Computed values

1. indium bismuthide (InBi) [P63mc]: r2SCAN+rVV10 energy above hull 15 meV/atom, cohesive energy 2.62 eV/atom, states at Fermi level 0.02 per eV per atom, unenhanced Sommerfeld coefficient 0.10 mJ/(mol K²), density 7.11 g/cm³, formation energy with spin-orbit coupling -0.010 eV/atom
2. lanthanum cobalt germanide La3Co2Ge3 [Cmcm]: r2SCAN energy above hull 98 meV/atom, cohesive energy 4.72 eV/atom, states at Fermi level 0.42 per eV per atom, unenhanced Sommerfeld coefficient 7.84 mJ/(mol K²), density 6.90 g/cm³
3. intermetallic CaHgSn [P63/mmc]: r2SCAN energy above hull 75 meV/atom, cohesive energy 2.46 eV/atom, states at Fermi level 0.17 per eV per atom, unenhanced Sommerfeld coefficient 1.20 mJ/(mol K²), density 7.23 g/cm³, formation energy with spin-orbit coupling -0.563 eV/atom
4. barium platinum oxide Ba2PtO4 [I4/mmm]: r2SCAN energy above hull 62 meV/atom, cohesive energy 5.03 eV/atom, states at Fermi level 0.44 per eV per atom, unenhanced Sommerfeld coefficient 7.21 mJ/(mol K²), density 8.06 g/cm³, formation energy with spin-orbit coupling -2.039 eV/atom
5. calcium silver antimonide CaAg2Sb2 [Cmcm]: r2SCAN energy above hull 64 meV/atom, cohesive energy 3.00 eV/atom, states at Fermi level 0.37 per eV per atom, unenhanced Sommerfeld coefficient 4.35 mJ/(mol K²), density 6.82 g/cm³, formation energy with spin-orbit coupling -0.424 eV/atom
6. ordered SrMg0.25Zn0.75 [P4/mmm]: r2SCAN energy above hull 59 meV/atom, cohesive energy 1.78 eV/atom, states at Fermi level 0.71 per eV per atom, unenhanced Sommerfeld coefficient 3.36 mJ/(mol K²), density 3.81 g/cm³
7. actinium platinum phosphide AcPtP [P63/mmc]: r2SCAN energy above hull 0.0 meV/atom, cohesive energy 5.68 eV/atom, states at Fermi level 0.22 per eV per atom, unenhanced Sommerfeld coefficient 1.53 mJ/(mol K²), density 10.99 g/cm³, formation energy with spin-orbit coupling -1.466 eV/atom
8. lanthanum cobalt arsenide La2Co3As4 [P-4m2]: r2SCAN energy above hull 93 meV/atom, cohesive energy 4.54 eV/atom, states at Fermi level 0.41 per eV per atom, unenhanced Sommerfeld coefficient 8.82 mJ/(mol K²), density 7.49 g/cm³
9. scandium zirconium indium boride ScZr2InB [P4/mmm]: r2SCAN energy above hull 58 meV/atom, cohesive energy 5.32 eV/atom, states at Fermi level 0.49 per eV per atom, unenhanced Sommerfeld coefficient 5.80 mJ/(mol K²), density 5.81 g/cm³
10. intermetallic AuBi2 [Fm-3m]: r2SCAN+rVV10 energy above hull 34 meV/atom, cohesive energy 2.94 eV/atom, states at Fermi level 0.27 per eV per atom, unenhanced Sommerfeld coefficient 1.92 mJ/(mol K²), density 11.97 g/cm³, formation energy with spin-orbit coupling 0.083 eV/atom
11. Cu2GeTe3 [Imm2]: r2SCAN+rVV10 energy above hull 15 meV/atom, cohesive energy 3.40 eV/atom, states at Fermi level 0.15 per eV per atom, unenhanced Sommerfeld coefficient 2.16 mJ/(mol K²), density 6.11 g/cm³, formation energy with spin-orbit coupling -0.092 eV/atom [experimental value: Cu2GeTe3 (phase not stated): density 5.92 g/cm³, formation enthalpy -92 kJ/mol (298 K, EMF)]
12. B2 HoCd: r2SCAN energy above hull 0.0 meV/atom, states at Fermi level 0.81 per eV per atom, unenhanced Sommerfeld coefficient 3.82 mJ/(mol K²), density 9.08 g/cm³
13. calcium copper gold germanide Ca2CuAu3Ge4 [P-4m2]: r2SCAN energy above hull 58 meV/atom, cohesive energy 3.81 eV/atom, states at Fermi level 0.33 per eV per atom, unenhanced Sommerfeld coefficient 7.9 mJ/(mol K²), density 8.61 g/cm³, formation energy with spin-orbit coupling -0.447 eV/atom
14. Cu3 P1 Te4 [Pmn21]: r2SCAN+rVV10 energy above hull 61 meV/atom, cohesive energy 3.26 eV/atom, states at Fermi level 0.12 per eV per atom, unenhanced Sommerfeld coefficient 2.32 mJ/(mol K²), density 6.05 g/cm³, formation energy with spin-orbit coupling -0.009 eV/atom
15. intermetallic Zr12PtIn3 [P4/mmm]: r2SCAN energy above hull 54 meV/atom, cohesive energy 5.40 eV/atom, states at Fermi level 1.01 per eV per atom, unenhanced Sommerfeld coefficient 38.1 mJ/(mol K²), density 7.80 g/cm³, formation energy with spin-orbit coupling -0.330 eV/atom
16. intermetallic Y2RhAu [P4/mmm]: r2SCAN energy above hull 55 meV/atom, cohesive energy 5.14 eV/atom, states at Fermi level 0.56 per eV per atom, unenhanced Sommerfeld coefficient 5.28 mJ/(mol K²), density 9.22 g/cm³, formation energy with spin-orbit coupling -0.874 eV/atom